At the MS2 level, orthorhombic ordered Ga0.5Al0.5Sb in C222, orthorhombic shows a cell volume V (8 atoms) of 181.5 Å³.
At the r2SCAN meta-GGA level, Sc2PSb in P4/mmm shows a unit-cell volume of 89.22 Å³ and a number of atoms in the cell of 4.
According to r2SCAN+SOC, tetragonal Zr2WSi2 in P4/mbm, tetragonal has a unit cell volume of 170.3 Å³, a number of formula units Z of 2 and a volume per atom of 17.03 Å³.
At the mBEEF level, orthorhombic ordered W0.5Mo1.5Nb in Cmmm, orthorhombic shows a unit cell volume of 192.0 Å³ and a number of atoms in the cell of 12.
At the r2SCAN meta-GGA level, cubic GdRh3C in Pm-3m, cubic shows a volume of the conventional unit cell (5 atoms) of 72.30 Å³.
According to r2SCAN+rVV10, orthorhombic In2GeI4 in Pbam, orthorhombic has a unit-cell volume (Z = 2) of 540.4 Å³.
At the r2SCAN meta-GGA level, BaLaSbTe in P4/mmm shows a conventional cell volume of 156.6 Å³ and a number of formula units Z of 1.
At the PET-MAD-S 1.6+D3(BJ) (machine-learned potential) level, tetragonal ZnGa2SnN4 in I-42m, tetragonal shows a cell volume of 196.0 Å³ and a number of atoms in the cell of 16.
According to r2SCAN meta-GGA, rock-salt lanthanum monoselenide has a cell volume V of 228.1 Å³, a number of formula units Z of 4 and a volume per atom of 28.51 Å³.
At the r2SCAN meta-GGA level, CaMn2GeN4 in Cmcm shows a unit cell volume (32 atoms) of 365.8 Å³.
According to SevenNet-0 (machine-learned potential), tetragonal WCo2Ni in I4/mmm, tetragonal has a conventional cell volume (Z = 2) of 94.77 Å³.
At the r2SCANh level, CaFeSi2O6 in C2/c shows a cell volume (Z = 4) of 447.6 Å³ and a volume per atom of 11.19 Å³.
According to DFT (PBEsol), rutile germanium oxide in P42/mnm, tetragonal has a volume of the conventional unit cell (6 atoms) of 56.91 Å³.
At the MACE-MPA-0 (machine-learned potential) level, Ta2BeNb3 in R-3m shows a unit cell volume (hexagonal axes, 18 atoms) of 307.0 Å³.
At the r2SCAN meta-GGA level, tetragonal Ni6RhPd in P4/mmm, tetragonal shows a cell volume (Z = 1) of 93.20 Å³.
According to r2SCAN meta-GGA, Cu2PdSnSe4 in I-42m has a unit cell volume (16 atoms) of 368.6 Å³ and a volume per atom of 23.04 Å³.
At the r2SCAN+rVV10 level, RbCuTe in Pmma shows a unit cell volume (6 atoms) of 202.0 Å³.
At the SevenNet-l3i5 (machine-learned potential) level, monoclinic ordered CdSiP0.5Sb0.5As in C2, monoclinic shows a conventional cell volume (16 atoms) of 407.2 Å³.
At the PET-OMat-S (machine-learned potential) level, tetragonal Ta2Nb2Mn in I4/mmm, tetragonal shows a cell volume V (Z = 2) of 167.0 Å³.
According to r2SCAN meta-GGA, rhombohedral Lu4HfGe3O14 in R-3m, rhombohedral has a conventional cell volume (hexagonal axes, Z = 3) of 741.2 Å³ and a volume per atom of 11.23 Å³.
According to DFT (PBEsol), tetragonal indium metal (In) in I4/mmm, tetragonal has a cell volume (2 atoms) of 51.14 Å³.
According to optB88-vdW, rhombohedral Pb4MgS2Se3 in R-3m, rhombohedral has a cell volume (hexagonal axes) of 836.6 Å³, a number of atoms in the cell of 30 and a volume per atom of 27.89 Å³.
At the r2SCAN meta-GGA level, monoclinic Bi3ZrNbO9 in P21, monoclinic shows a cell volume (28 atoms) of 399.0 Å³.
At the r2SCAN meta-GGA level, rhombohedral Ga5Al2P3Sb4 in R3m, rhombohedral shows a conventional cell volume (hexagonal axes, Z = 3) of 1056 Å³.
According to r2SCAN meta-GGA, orthorhombic AgCuAu2Sn2 in Cmme, orthorhombic has a unit cell volume (24 atoms) of 463.0 Å³.
At the OFR2 level, monoclinic Y2C3N6 in C2/m, monoclinic shows a unit cell volume of 275.6 Å³ and a number of atoms in the cell of 22.
According to r2SCAN+U, triclinic Ca2U2O7 in P-1, triclinic has a unit-cell volume of 321.4 Å³ and a number of formula units Z of 2.
According to r2SCAN meta-GGA, TiTa3C3Si in R3m has a volume of the unit cell (hexagonal axes, Z = 3) of 295.0 Å³.
At the HSE06 hybrid DFT level, rhombohedral ordered Sr0.5Ca0.5S0.5Se0.5 in R3m, rhombohedral shows a cell volume V (hexagonal axes) of 322.5 Å³ and a number of atoms in the cell of 12.
At the DFT (PBEsol) level, CaMnBi2 in P4/nmm (remark: not the ground state) shows a cell volume of 206.5 Å³, a number of atoms in the cell of 8 and a volume per atom of 25.81 Å³.
At the r2SCAN+rVV10 level, Li2HgCl4 in I-42m shows a cell volume (Z = 2) of 331.2 Å³.
According to r2SCAN meta-GGA, monoclinic LiMnGe2O6 in C2/c, monoclinic has a unit cell volume of 449.6 Å³, a number of atoms in the cell of 40 and a volume per atom of 11.24 Å³.